Simulation summary

BEEF-vdW predicts that Sn4S3SeTe4 in P3m1, trigonal (remark: doubtful: it relaxed to a cell whose proportions differ from the given one's by over 8%) has a density of states within about 0.4 eV of the Fermi energy of 0.398 states/eV per atom.

r2SCAN gives Ti2Cr2Al7Ga5 in I-42m a density of states within about 0.4 eV of the Fermi energy of 0.323 states/eV per atom, a spin polarisation near the Fermi level of -18.54 % and a largest atomic spin magnetic moment of 2.807 μ_B.

HSE06 predicts that a neutral Rh-on-Al antisite in Ti2RhPtCu2Al2 in P-4m2 (32-atom cell) has a density of states within about 0.4 eV of the Fermi energy of 0.466 states/eV per atom.

r2SCAN predicts that Sc on the Hf site (site 2 of 2) in ZnHf4GeC2 in P-6m2, hexagonal (substitution level 1/16) has a density of states within about 0.4 eV of the Fermi energy of 0.396 states/eV per atom.

PBEsol gives MgLa2Pd3As4 in P-4m2 a density of states within about 0.4 eV of the Fermi energy of 0.346 states/eV per atom.

r2SCAN gives Sn substituting for Ge in LaZrGe in I4/mmm (1 in 10) a density of states within about 0.4 eV of the Fermi energy of 1.195 states/eV per atom.

HSE12s gives Se substituting for S in Ti5S4 in I4/m (1 in 12) a density of states within about 0.4 eV of the Fermi energy of 0.537 states/eV per atom.

MS-PBEl predicts that vanadium on the Mo site in PdMoTi2 in P4/mmm, tetragonal (substitution level 1/8) has a density of states within about 0.4 eV of the Fermi energy of 0.771 states/eV per atom.

r2SCAN gives neutral Mg on the Au site (site 3 of 5) in Au14MnMg in P4/mmm, tetragonal (calculated in a cell of 32 atoms) a density of states within about 0.4 eV of the Fermi energy of 0.291 states/eV per atom, a spin polarisation near the Fermi level of -7.52 %, a net μ_spin per cell of 9.247 μ_B and a largest atomic spin magnetic moment of 4.471 μ_B.

MS1 gives Nb2CoAl4 in Cm (no spin) a density of states within about 0.4 eV of the Fermi energy of 0.554 states/eV per atom.

SG4 predicts that Ca on the Sr site in Al2InMgSr in Imm2, orthorhombic (substitution level 1/9) has a density of states within about 0.4 eV of the Fermi energy of 0.311 states/eV per atom.

AM05 gives Co2Nb in P63/mmc, hexagonal (-1.5% [0001] uniaxial strain, lateral dimensions fixed) a density of states within about 0.4 eV of the Fermi energy of 1.434 states/eV per atom, a spin polarisation near the Fermi level of -5.88 % and a largest atomic spin magnetic moment of 0.607 μ_B.

HSE06 predicts that S substituting for O in La5B2N4O2 in P-1 (1 in 4) has a density of states within about 0.4 eV of the Fermi energy of 0.194 states/eV per atom.

r2SCAN predicts that RuTaBaAs2 in I-4m2, tetragonal has a density of states within about 0.4 eV of the Fermi energy of 0.476 states/eV per atom.

HSE06 predicts that Zn5AuCa6 in C2/m, monoclinic has a density of states within about 0.4 eV of the Fermi energy of 0.543 states/eV per atom.

WC predicts that MnAsTe2 in R-3m, rhombohedral (1:1 superlattice) has a density of states within about 0.4 eV of the Fermi energy of 0.858 states/eV per atom, a spin polarisation near the Fermi level of -51.74 % and a largest atomic spin magnetic moment of 3.897 μ_B.